First-principles data

formula & symmetry & method & result & expt. \\
\hline
CaMgZnAs2 & P2/m & DFT-r2SCAN & density 4.22 g/cm3; E_compound − E_competing phases 6 meV atom⁻¹; cohesive energy per atom 3.17 eV atom⁻¹ & - \\
Ni3 O6 Pb1 & R3, #146 & r2SCAN+U & density 7.67 g/cm3; E_compound − E_competing phases 64 meV atom⁻¹ & - \\
As1 Mn2 Sb1 Sr1 & I4mm, #107 & DFT-r2SCAN & density 5.44 g/cm3; E_compound − E_competing phases 25 meV atom⁻¹; cohesive energy per atom 3.51 eV atom⁻¹ & - \\
Cd1 Mg2 & Fm-3m, #225 & DFT-PBEsol & density 3.609 g/cm3; mean nearest-neighbor separation 2.887 Å; length of lattice vector a 6.667 Å; ⟨d⟩ from the Cd site to its 8 NNs 2.887 Å & - \\
α-HgI2 & - & r2SCAN+rVV10 & density 6.25 g/cm3; E_compound − E_competing phases -67 meV atom⁻¹; cohesive energy per atom 1.54 eV atom⁻¹ & density 6.36 g/cm³ (α), cohesive energy 91.1 kcal/mol (298 K) \\
Ba1 H6 K1 Sc1 & F-43m, #216 & r2SCAN+rVV10 & density 2.61 g/cm3; E_compound − E_competing phases 142 meV atom⁻¹; cohesive energy per atom 2.80 eV atom⁻¹ & - \\
Co3 Sc2 Si5 & C2/c, #15 & DFT-r2SCAN & density 4.99 g/cm3; E_compound − E_competing phases -20 meV atom⁻¹; cohesive energy per atom 5.24 eV atom⁻¹; N(EF) 0.28 per eV per atom & - \\
PtHf2N2Br4 & C2/m & r2SCAN+D4 & density 7.04 g/cm3; E_compound − E_competing phases 84 meV atom⁻¹ & - \\